a dielectric-dependent hybrid + spin-orbit coupling run on PbTi0.25Ge0.75O3–La0.5Y0.5GaO3 heterointerface (substrate: SrTiO3(001)) (remark: this method failed a lab check: barrier for electrons) finished: electron barrier from the first layer into the second = 2.059 eV
HSE06 + spin-orbit coupling run on In0.5625Ga0.4375As/Al0.625Ga0.375As0.4375Sb0.5625 on InP(110) finished: electron barrier from the first layer into the second = 0.995 eV, hole barrier from the first layer into the second = -0.188 eV, theoretical first layer's gap = 0.608 eV, theoretical second layer's gap = 1.42 eV
HSE06 + spin-orbit coupling run on In0.125Ga0.875As–AlAs0.875Sb0.125 heterointerface (substrate: AlAs0.875Sb0.125(001)) finished: electron barrier from the first layer into the second = 0.376 eV, hole barrier from the first layer into the second = 0.368 eV, theoretical first layer's gap = 1.00 eV, theoretical second layer's gap = 1.74 eV
HSE06 + spin-orbit coupling run on InAs0.625P0.375/InAs on GaSb(110) finished: electron barrier from the first layer into the second = -0.105 eV, hole barrier from the first layer into the second = -0.098 eV, theoretical first layer's gap = 0.456 eV, theoretical second layer's gap = 0.253 eV
HSE06 + spin-orbit coupling run on In0.3125Ga0.6875N–In0.0625Al0.9375N heterointerface (substrate: In0.0625Ga0.9375N(0001)) finished: electron barrier from the first layer into the second = 1.80 eV, theoretical first layer's gap = 1.96 eV, theoretical second layer's gap = 4.59 eV
HSE06 + spin-orbit coupling run on In0.8125Ga0.1875As–AlSb heterointerface (substrate: GaSb(001)) finished: electron barrier from the first layer into the second = 1.360 eV, hole barrier from the first layer into the second = -0.125 eV, theoretical first layer's gap = 0.221 eV, theoretical second layer's gap = 1.456 eV
a dielectric-dependent hybrid + spin-orbit coupling run on β-Al0.25Ga1.75O3/β-Al0.75In0.25GaO3 on β-Al0.25Ga1.75O3(−201) finished: electron barrier from the first layer into the second = 0.337 eV, theoretical first layer's gap = 5.31 eV, theoretical second layer's gap = 5.57 eV
HSE06 + spin-orbit coupling run on In0.125Al0.875As0.1875P0.4375Sb0.375/In0.4375Al0.5625As on InP(001) finished: electron barrier from the first layer into the second = -0.083 eV, hole barrier from the first layer into the second = 0.173 eV, theoretical first layer's gap = 1.438 eV, theoretical second layer's gap = 1.528 eV
a dielectric-dependent hybrid + spin-orbit coupling run on β-AlIn0.25Ga0.75O3–β-Ga2O3 heterointerface (substrate: β-Ga2O3(010)) finished: electron barrier from the first layer into the second = -0.623 eV, theoretical first layer's gap = 5.733 eV, theoretical second layer's gap = 5.041 eV
HSE06 + spin-orbit coupling run on In0.0625Ga0.9375N–In0.25Ga0.75N heterointerface (substrate: In0.0625Ga0.9375N(0001)) finished: electron barrier from the first layer into the second = -0.461 eV, theoretical first layer's gap = 2.942 eV, theoretical second layer's gap = 2.298 eV
a dielectric-dependent hybrid + spin-orbit coupling run on LaSc0.5In0.5O3–LaInO3 heterointerface (substrate: LaSc0.5In0.5O3(001)) (remark: this method failed a lab check: barrier for electrons) finished: electron barrier from the first layer into the second = -1.450 eV
a dielectric-dependent hybrid + spin-orbit coupling run on β-Al0.75In0.5Ga0.75O3/β-In0.5Ga1.5O3 on β-Al0.75In0.5Ga0.75O3(010) finished: electron barrier from the first layer into the second = -0.477 eV, theoretical first layer's gap = 4.952 eV, theoretical second layer's gap = 4.446 eV